Calculated properties

We ran r²SCAN on the (0001) Zr3O surface in R32 (terminated by 3 Zr, with O beneath) and found that its work function is 4.3 eV.
We ran r²SCAN on the (010) PtZn4 surface in Cmcm and found that its work function is 4.6 eV.
When the (130) surface of Sc4SbS2 in Cmcm is calculated with r²SCAN, the work function is 3.3 eV.
When the (10-10) Mg6Pd3Sn surface in P-3m1 is calculated with r²SCAN, the work function is 3.7 eV.
We ran r²SCAN on the (100) LaRhSn2 surface in Cmcm (thickness t = 6.8 Å) and found that its work function is 3.7 eV.
We ran r²SCAN on the (10-11) Mg6Al7 surface in R-3m and found that its work function is 3.7 eV.
When the (01-12) surface of Ni3Pd2 in R-3m (ending in Pd over Ni) is calculated with r²SCAN, the work function is 4.8 eV.
We ran r²SCAN on the (110) Ag3FeF8 surface in P1 (Ag-terminated, with F beneath) and found that its work function is 6.9 eV.
When the (112) ErNiAl4 surface in Cmcm (spin polarisation off) is calculated with r²SCAN, the work function is 4.3 eV.
We ran r²SCAN on the (100) Nb3Ga2 surface in P4/mbm and found that its work function is 4.0 eV.
We ran r²SCAN on the (01-11) alpha-Ta2C surface and found that its work function is 4.5 eV.
We ran r²SCAN on the (001) MnP-type PdGe surface and found that its work function is 4.6 eV.
When the (201) Sc3HfH8 surface in Cmmm is calculated with r²SCAN, the work function is 3.1 eV.
We ran r²SCAN on the (110) Ca3AlO surface in Pm-3m (terminated by a half layer of Ca, with CaAlO beneath) and found that its work function is 2.5 eV.
When the (100) Hf3NbCN2 surface in I4mm (thickness t = 6.7 Å) is calculated with HSE06, the work function is 2.8 eV.
When the (001) CrB-type YSi surface (thickness t = 22.8 Å) is calculated with PBEsol, the work function is 3.2 eV.
We ran LDA on the (001) surface of NbW in P4/nmm (12.9 Å film) and found that its work function is 4.1 eV.
When the (10-10) La2Zn3Al6 surface in P-62m (thickness t = 6.7 Å) is calculated with HSE06, the work function is 3.7 eV.
When the (11-21) surface of ErPt5 in P6/mmm is calculated with r²SCAN, the work function is 5.0 eV.
We ran r²SCAN on the (100) surface of C15 LaNi2 in Fd-3m (no spin) and found that its work function is 2.8 eV.
We ran r2SCAN+rVV10 on the (130) surface of Pm4HgS2 in Cmcm and found that its work function is 3.0 eV.
When the (210) surface of HfZrAu4 in P4/mmm is calculated with r²SCAN, the work function is 4.4 eV.
When the (10-10) Sc3Rh4Cu surface in R-3m (thickness t = 6.4 Å) is calculated with PBEsol, the work function is 4.0 eV.
When the (111) surface of Sr3Tl5 in Cmcm (ending in Sr over Sr and 2 Tl) is calculated with r²SCAN, the work function is 3.0 eV.